Simulation summary

Cr$_{5}$Fe$_{3}$ in Cmmm
functional: DFT-r2SCAN
Bader volume averaged over Cr sites: 12.7 Å3
Bader volume averaged over Fe sites: 12.4 Å3

RhPt$_{3}$ in P4/mmm
functional: DFT-r2SCAN
Bader volume averaged over Rh sites: 13.4 Å3
Bader volume averaged over Pt sites: 15.5 Å3

BiNiV2O8 in P-3m1
functional: r2SCAN+U
Bader volume averaged over Bi sites: 15.8 Å3
Bader volume averaged over Ni sites: 8.8 Å3
Bader volume averaged over V sites: 7.8 Å3
Bader volume averaged over O sites: 15.4 Å3

Nd$_{4}$Si$_{2}$O$_{7}$S$_{3}$ in I4$_{1}$/amd
functional: DFT-r2SCAN
Bader volume averaged over Nd sites: 17.0 Å3
Bader volume averaged over Si sites: 2.8 Å3
Bader volume averaged over O sites: 13.8 Å3
Bader volume averaged over S sites: 27.9 Å3